With DFT (r2SCAN), we obtain for Mg₃Cu₄Ge₄ (No. 71) an energy above hull of 58 meV/atom, a cohesive energy of 3.40 eV/atom, a states at Fermi level of 0.28 per eV per atom, an unenhanced Sommerfeld coefficient of 7.4 mJ/(mol K²) and a density of 5.84 g/cm³.